Simulation summary

DFT-r2SCAN run on Hf₃Ge₂ (space group #127), (100)-oriented surface, 10.6-Å-thick slab (remark: doubtful: it includes the strain energy of another functional's geometry) finished: surface energy = 2.31 J m⁻²
SevenNet-l3i5 (machine-learned potential) run on GaAlO₃ (space group #148), (10-11)-oriented surface, 16.1-Å-thick slab finished: surface energy = 1.61 J m⁻²
DFT-r2SCAN run on NdPt₄Ge₁₂ (space group #204), (310)-oriented surface finished: surface energy = 1.09 J m⁻²
DFT-PBE run on Co₂NiSi₆ (space group #164), (11-20)-oriented surface, 5.7-Å-thick slab finished: surface energy = 1.62 J m⁻²